Ca2LaRuO6 [Pc] was studied in r²SCAN and HSE06, where its frequency of the strongest IR mode equals 508 1/cm, its intensity of the strongest IR band equals 1299 km/mol, its total infrared absorption intensity equals 10854 km/mol and its highest polar LO phonon frequency equals 710 1/cm. Within r²SCAN+U and HSE06, Rb2CoF6 [Fm-3m] is found to have a frequency of the strongest IR mode of 634 1/cm, an intensity of the strongest IR band of 939 km/mol, a total infrared absorption intensity of 1192 km/mol and a highest polar LO phonon frequency of 672 1/cm. alpha-strontium cyanamide was studied in r2SCAN, where its frequency of the strongest IR mode equals 2055 1/cm, its intensity of the strongest IR band equals 2087 km/mol, its total infrared absorption intensity equals 3519 km/mol and its highest polar LO phonon frequency equals 2160 1/cm. Within r2SCAN, lithium metaplumbate [C2/c] is found to have a frequency of the strongest IR mode of 151 1/cm, an intensity of the strongest IR band of 718 km/mol, a total infrared absorption intensity of 4328 km/mol and a highest polar LO phonon frequency of 681 1/cm. molybdenum trioxide [Pc] was studied in r2SCAN, where its frequency of the strongest IR mode equals 684 1/cm, its intensity of the strongest IR band equals 2445 km/mol, its total infrared absorption intensity equals 7795 km/mol and its highest polar LO phonon frequency equals 1025 1/cm. Within r2SCAN, Ruddlesden-Popper strontium orthostannate [I4/mmm] is found to have a frequency of the strongest IR mode of 258 1/cm, an intensity of the strongest IR band of 1216 km/mol, a total infrared absorption intensity of 4709 km/mol and a highest polar LO phonon frequency of 775 1/cm. mullite-type Bi2Al4O9 was studied in r2SCAN, where its frequency of the strongest IR mode equals 474 1/cm, its intensity of the strongest IR band equals 2091 km/mol, its total infrared absorption intensity equals 12689 km/mol and its highest polar LO phonon frequency equals 948 1/cm. Sr4CaTe5 [I4/mmm] was studied in r²SCAN+rVV10 and r²SCAN, where its frequency of the strongest IR mode equals 129 1/cm, its intensity of the strongest IR band equals 681 km/mol, its total infrared absorption intensity equals 1802 km/mol and its highest polar LO phonon frequency equals 194 1/cm. yttrium carbodiimide [C2/m] was studied in r2SCAN, where its frequency of the strongest IR mode equals 2103 1/cm, its intensity of the strongest IR band equals 11143 km/mol, its total infrared absorption intensity equals 15609 km/mol and its highest polar LO phonon frequency equals 2262 1/cm. GaAl(PO4)2 [C2] was studied in r2SCAN, where its frequency of the strongest IR mode equals 1107 1/cm, its intensity of the strongest IR band equals 1148 km/mol, its total infrared absorption intensity equals 8455 km/mol and its highest polar LO phonon frequency equals 1237 1/cm. Fe3B7O14 [Cc] was studied in r²SCAN+U and HSE06, where its frequency of the strongest IR mode equals 884 1/cm, its intensity of the strongest IR band equals 2320 km/mol, its total infrared absorption intensity equals 21717 km/mol and its highest polar LO phonon frequency equals 1433 1/cm. Within r2SCAN, chalcopyrite-type CuPN2 is found to have a frequency of the strongest IR mode of 978 1/cm, an intensity of the strongest IR band of 1426 km/mol, a total infrared absorption intensity of 4690 km/mol and a highest polar LO phonon frequency of 1113 1/cm.